{"formula": "PtP2O7", "sg": "P21/c", "xc": "HSE06", "calculated E_g [eV]": 3.35}